formula, symmetry, system, method, remark, result
yttrium magnesium fluoride Y₂MgF₈, No. 12, electrons in the conduction band, r2SCAN + SOC, -, 300 K Seebeck coefficient when doped to 1e+18 carriers per cubic centimeter -457 μV/K; 300 K Seebeck coefficient when doped to 1e+19 carriers per cubic centimeter -267 μV/K; 300 K Seebeck coefficient when doped to 1e+20 carriers per cubic centimeter -131 μV/K; 300 K Seebeck coefficient when doped to 1e+21 carriers per cubic centimeter -87 μV/K
Ni-Ga compound Ni₃Ga₇, No. 229, electrons in the conduction band, r2SCAN + SOC, "The undoped crystal's own electrons and holes change the coefficient by 10 μV/K or more up to 10²¹ per cm³ at 300 K, up to 10²¹ at 600 K and up to 10²¹ at 900 K, and the second set's often at heavier doping and lower temperature too. Those values hang on the overlap, and on giving electrons and holes the same relaxation time. HSE06 gives these bands no gap", 300 K Seebeck coefficient when doped to 1e+18 carriers per cubic centimeter -4 μV/K; 300 K Seebeck coefficient when doped to 1e+19 carriers per cubic centimeter -4 μV/K; 300 K Seebeck coefficient when doped to 1e+20 carriers per cubic centimeter -4 μV/K; 300 K Seebeck coefficient when doped to 1e+21 carriers per cubic centimeter -2 μV/K
Sr3AlHO4, I4/mcm, holes, r2SCAN + SOC, -, 300 K Seebeck coefficient when doped to 1e+18 carriers per cubic centimeter 703 μV/K; 300 K Seebeck coefficient when doped to 1e+19 carriers per cubic centimeter 505 μV/K; 300 K Seebeck coefficient when doped to 1e+20 carriers per cubic centimeter 310 μV/K; 300 K Seebeck coefficient when doped to 1e+21 carriers per cubic centimeter 134 μV/K
barium copper selenide BaCu₂Se₂, No. 139, electrons in the conduction band, r2SCAN + SOC, "The undoped crystal's own electrons and holes change the coefficient by 10 μV/K or more up to 10¹⁸ per cm³ at 600 K and up to 10¹⁹ at 900 K, and the second set's often at heavier doping and lower temperature too. Those values hang on the gap, and on giving electrons and holes the same relaxation time. r2SCAN usually makes a gap too narrow. HSE06 gives these bands a gap of 1.16 eV", 300 K Seebeck coefficient when doped to 1e+18 carriers per cubic centimeter -419 μV/K; 300 K Seebeck coefficient when doped to 1e+19 carriers per cubic centimeter -232 μV/K; 300 K Seebeck coefficient when doped to 1e+20 carriers per cubic centimeter -90 μV/K; 300 K Seebeck coefficient when doped to 1e+21 carriers per cubic centimeter -21 μV/K
ordered Mg₀.₅Hg₀.₂₅Zn₀.₂₅S, No. 121, p-type transport, HSE06 + SOC, -, 300 K Seebeck coefficient when doped to 1e+18 carriers per cubic centimeter 603 μV/K; 300 K Seebeck coefficient when doped to 1e+19 carriers per cubic centimeter 407 μV/K; 300 K Seebeck coefficient when doped to 1e+20 carriers per cubic centimeter 226 μV/K; 300 K Seebeck coefficient when doped to 1e+21 carriers per cubic centimeter 91 μV/K
strontium niobium oxide Sr₄Nb₂O₉, No. 176, electrons in the conduction band, HSE06 + SOC, -, 300 K Seebeck coefficient when doped to 1e+18 carriers per cubic centimeter -584 μV/K; 300 K Seebeck coefficient when doped to 1e+19 carriers per cubic centimeter -387 μV/K; 300 K Seebeck coefficient when doped to 1e+20 carriers per cubic centimeter -204 μV/K; 300 K Seebeck coefficient when doped to 1e+21 carriers per cubic centimeter -90 μV/K
ordered SrTe₀.₅S₀.₅, No. 166, p-type transport, HSE06 + SOC, -, 300 K Seebeck coefficient when doped to 1e+18 carriers per cubic centimeter 405 μV/K; 300 K Seebeck coefficient when doped to 1e+19 carriers per cubic centimeter 216 μV/K; 300 K Seebeck coefficient when doped to 1e+20 carriers per cubic centimeter 78 μV/K; 300 K Seebeck coefficient when doped to 1e+21 carriers per cubic centimeter 30 μV/K
orthorhombic zinc monoantimonide, No. 61, electrons in the conduction band, r2SCAN + SOC, "The undoped crystal's own electrons and holes change the coefficient by 10 μV/K or more up to 10¹⁹ per cm³ at 600 K and up to 10¹⁹ at 900 K, and the second set's often at heavier doping and lower temperature too. Those values hang on the gap, and on giving electrons and holes the same relaxation time. r2SCAN usually makes a gap too narrow. HSE06 gives these bands a gap of 0.57 eV", 300 K Seebeck coefficient when doped to 1e+18 carriers per cubic centimeter -446 μV/K; 300 K Seebeck coefficient when doped to 1e+19 carriers per cubic centimeter -254 μV/K; 300 K Seebeck coefficient when doped to 1e+20 carriers per cubic centimeter -98 μV/K; 300 K Seebeck coefficient when doped to 1e+21 carriers per cubic centimeter -43 μV/K
ordered AgInTe₀.₅Se₁.₅, No. 5, electrons in the conduction band, HSE06 + SOC, -, 300 K Seebeck coefficient when doped to 1e+18 carriers per cubic centimeter -197 μV/K; 300 K Seebeck coefficient when doped to 1e+19 carriers per cubic centimeter -66 μV/K
SrAl2Ge2O8, P-3, holes, r2SCAN + SOC, "The holes are so heavy that they may hop rather than move in bands, which the calculation assumes", 300 K Seebeck coefficient when doped to 1e+18 carriers per cubic centimeter 765 μV/K; 300 K Seebeck coefficient when doped to 1e+19 carriers per cubic centimeter 567 μV/K; 300 K Seebeck coefficient when doped to 1e+20 carriers per cubic centimeter 368 μV/K; 300 K Seebeck coefficient when doped to 1e+21 carriers per cubic centimeter 166 μV/K
Ag2InGaS4, I-4, electrons, HSE06 + SOC, -, 300 K Seebeck coefficient when doped to 1e+18 carriers per cubic centimeter -277 μV/K; 300 K Seebeck coefficient when doped to 1e+19 carriers per cubic centimeter -109 μV/K; 300 K Seebeck coefficient when doped to 1e+20 carriers per cubic centimeter -29 μV/K
SrPo, Fm-3m, electrons, HSE06 + SOC, -, 300 K Seebeck coefficient when doped to 1e+18 carriers per cubic centimeter -472 μV/K; 300 K Seebeck coefficient when doped to 1e+19 carriers per cubic centimeter -277 μV/K; 300 K Seebeck coefficient when doped to 1e+20 carriers per cubic centimeter -108 μV/K; 300 K Seebeck coefficient when doped to 1e+21 carriers per cubic centimeter -28 μV/K
X1-lanthanum monosilicate, -, p-type transport, HSE06 + SOC, -, 300 K Seebeck coefficient when doped to 1e+18 carriers per cubic centimeter 605 μV/K; 300 K Seebeck coefficient when doped to 1e+19 carriers per cubic centimeter 407 μV/K; 300 K Seebeck coefficient when doped to 1e+20 carriers per cubic centimeter 217 μV/K; 300 K Seebeck coefficient when doped to 1e+21 carriers per cubic centimeter 64 μV/K
strontium calcium phosphide Sr₂CaP₂, No. 36, p-type transport, HSE06 + SOC, -, 300 K Seebeck coefficient when doped to 1e+18 carriers per cubic centimeter 522 μV/K; 300 K Seebeck coefficient when doped to 1e+19 carriers per cubic centimeter 327 μV/K; 300 K Seebeck coefficient when doped to 1e+20 carriers per cubic centimeter 154 μV/K; 300 K Seebeck coefficient when doped to 1e+21 carriers per cubic centimeter 43 μV/K
YRh3Si2, Imma, electrons, r2SCAN + SOC, "The undoped crystal's own electrons and holes change the coefficient by 10 μV/K or more up to 10²¹ per cm³ at 300 K, up to 10²¹ at 600 K and up to 10²¹ at 900 K, and the second set's often at heavier doping and lower temperature too. Those values, of which some even have their sign reversed, hang on the overlap, and on giving electrons and holes the same relaxation time", 300 K Seebeck coefficient when doped to 1e+18 carriers per cubic centimeter 9 μV/K; 300 K Seebeck coefficient when doped to 1e+19 carriers per cubic centimeter 9 μV/K; 300 K Seebeck coefficient when doped to 1e+20 carriers per cubic centimeter 9 μV/K; 300 K Seebeck coefficient when doped to 1e+21 carriers per cubic centimeter 3 μV/K
yttrium titanium oxide Y₂Ti₄O₁₁, No. 15, p-type transport, HSE06 + SOC, -, 300 K Seebeck coefficient when doped to 1e+18 carriers per cubic centimeter 724 μV/K; 300 K Seebeck coefficient when doped to 1e+19 carriers per cubic centimeter 526 μV/K; 300 K Seebeck coefficient when doped to 1e+20 carriers per cubic centimeter 328 μV/K; 300 K Seebeck coefficient when doped to 1e+21 carriers per cubic centimeter 140 μV/K
Ba-Ca-Mg-Bi compound BaCaMgBi₂, No. 36, electrons in the conduction band, HSE06 + SOC, -, 300 K Seebeck coefficient when doped to 1e+18 carriers per cubic centimeter -226 μV/K; 300 K Seebeck coefficient when doped to 1e+19 carriers per cubic centimeter -182 μV/K; 300 K Seebeck coefficient when doped to 1e+20 carriers per cubic centimeter -54 μV/K
AgAlP₂Se₆, No. 5, electrons in the conduction band, r2SCAN + SOC, -, 300 K Seebeck coefficient when doped to 1e+18 carriers per cubic centimeter -338 μV/K; 300 K Seebeck coefficient when doped to 1e+19 carriers per cubic centimeter -156 μV/K; 300 K Seebeck coefficient when doped to 1e+20 carriers per cubic centimeter -58 μV/K; 300 K Seebeck coefficient when doped to 1e+21 carriers per cubic centimeter -64 μV/K
Ag₂ZnGeTe₄, No. 82, electrons in the conduction band, HSE06 + SOC, -, 300 K Seebeck coefficient when doped to 1e+18 carriers per cubic centimeter -338 μV/K; 300 K Seebeck coefficient when doped to 1e+19 carriers per cubic centimeter -191 μV/K; 300 K Seebeck coefficient when doped to 1e+20 carriers per cubic centimeter -77 μV/K; 300 K Seebeck coefficient when doped to 1e+21 carriers per cubic centimeter -28 μV/K
CsAuSe3, C2/c, holes, HSE06 + SOC, -, 300 K Seebeck coefficient when doped to 1e+18 carriers per cubic centimeter 506 μV/K; 300 K Seebeck coefficient when doped to 1e+19 carriers per cubic centimeter 311 μV/K; 300 K Seebeck coefficient when doped to 1e+20 carriers per cubic centimeter 137 μV/K; 300 K Seebeck coefficient when doped to 1e+21 carriers per cubic centimeter 65 μV/K
NaLi₂BP₂O₈, No. 2, electrons in the conduction band, r2SCAN + SOC, -, 300 K Seebeck coefficient when doped to 1e+18 carriers per cubic centimeter -422 μV/K; 300 K Seebeck coefficient when doped to 1e+19 carriers per cubic centimeter -230 μV/K; 300 K Seebeck coefficient when doped to 1e+20 carriers per cubic centimeter -78 μV/K
silicon(IV) sulfide, No. 14, electrons in the conduction band, r2SCAN + SOC, -, 300 K Seebeck coefficient when doped to 1e+18 carriers per cubic centimeter -435 μV/K; 300 K Seebeck coefficient when doped to 1e+19 carriers per cubic centimeter -243 μV/K; 300 K Seebeck coefficient when doped to 1e+20 carriers per cubic centimeter -99 μV/K; 300 K Seebeck coefficient when doped to 1e+21 carriers per cubic centimeter -63 μV/K
NaMgBO3, C2/c, electrons, r2SCAN + SOC, -, 300 K Seebeck coefficient when doped to 1e+18 carriers per cubic centimeter -399 μV/K; 300 K Seebeck coefficient when doped to 1e+19 carriers per cubic centimeter -209 μV/K; 300 K Seebeck coefficient when doped to 1e+20 carriers per cubic centimeter -66 μV/K
lizardite (Mg₃Si₂O₅(OH)₄), No. 157, p-type transport, HSE06 + SOC, -, 300 K Seebeck coefficient when doped to 1e+18 carriers per cubic centimeter 749 μV/K; 300 K Seebeck coefficient when doped to 1e+19 carriers per cubic centimeter 551 μV/K; 300 K Seebeck coefficient when doped to 1e+20 carriers per cubic centimeter 354 μV/K; 300 K Seebeck coefficient when doped to 1e+21 carriers per cubic centimeter 162 μV/K